Calculated properties

Cr3Sc2N6 [P6_3/mcm, #193] was studied in DFT-r2SCAN, where its net spin moment equals 0.0 μ_B/atom.

IrCo5Ti6 [Immm, #71] was studied in DFT-r2SCAN, where its magnitude of the spin contribution to the titanium magnetic moment in the presence of SOC equals 0.15 μ_B, its magnitude of the spin contribution to the cobalt magnetic moment in the presence of SOC equals 1.47 μ_B, its magnitude of the spin contribution to the iridium magnetic moment in the presence of SOC equals 0.15 μ_B and its net spin moment μ_S from a spin-orbit calculation equals 5.46 μB per formula unit.